Calculated properties

Sr₄Ti₃O₁₀ [I4/mmm], Coᵢ defect | r2SCAN, against HSE06's band edges | ionisation energy of the defect's deepest level with respect to the closer band edge 1.65 eV